We ran r2SCAN on monoclinic Zn3Ni2Y4 (P2/m, no. 10) and found that its formation energy relative to the convex hull is 28 meV/atom, its E_coh is 3.74 eV/atom, its electronic density of states at the Fermi level N(E_F) is 0.63 per eV per atom, its Sommerfeld constant without mass enhancement is 13.32 mJ/(mol K²) and its crystallographic density D_x is 6.01 g/cc.

When orthorhombic Zn7Co5Sc (Imm2, no. 44) is calculated with r2SCAN, the formation energy relative to the convex hull is 7 meV/atom, the E_coh is 3.06 eV/atom, the electronic density of states at the Fermi level N(E_F) is 0.37 per eV per atom, the Sommerfeld constant without mass enhancement is 11.4 mJ/(mol K²) and the crystallographic density D_x is 7.61 g/cc.

We ran PBEsol+DMFT on rhombohedral VTe2 (R3m, no. 160) and found that its linear specific heat coefficient γ is 19.263 mJ/(mol K²).

We ran PBEsol+DMFT on hexagonal Al3Fe2RhHf3 (P-62m, no. 189) and found that its linear specific heat coefficient γ is 23.328 mJ/(mol K²).

When Hf4Fe (I4/m) (at 6 GPa) is calculated with PBEsol+DMFT, the linear specific heat coefficient γ is 16.595 mJ/(mol K²).

We ran r2SCAN on monoclinic Mo3TiAs4 (Pm, no. 6) and found that its formation energy relative to the convex hull is 26 meV/atom, its E_coh is 4.60 eV/atom, its electronic density of states at the Fermi level N(E_F) is 0.61 per eV per atom, its Sommerfeld constant without mass enhancement is 11.52 mJ/(mol K²) and its crystallographic density D_x is 8.00 g/cc.

When tetragonal Ga4CuPd3Ca2 (P-4m2, no. 115) is calculated with r2SCAN, the formation energy relative to the convex hull is 25 meV/atom, the E_coh is 3.82 eV/atom, the electronic density of states at the Fermi level N(E_F) is 0.46 per eV per atom, the Sommerfeld constant without mass enhancement is 10.8 mJ/(mol K²) and the crystallographic density D_x is 6.62 g/cc.

We ran PBEsol on cubic SnGaCo (F-43m, no. 216) and found that its lowest optical phonon frequency at Γ (imaginary shown as negative) is 158.8 1/cm, its mean coefficient of linear thermal expansion at room temperature is 13.00 ppm/°C, its mean Gruneisen parameter ⟨γ⟩ (300 K) is 1.960, its isobaric heat capacity C_p at room temperature is 74.40 J/(mol K) and its entropy at 298.15 K is 108.27 J/(mol K).